Within r2SCAN+rVV10, C<sub>20</sub>H<sub>20</sub>CdN<sub>2</sub>O<sub>8</sub> (#2) is found to have a layer thickness z<sub>max</sub> − z<sub>min</sub> from atomic coordinates of 5.66 Å, an interlayer spacing in the crystal of 4.23 Å and a minimum interlayer atom–atom distance of 1.83 Å.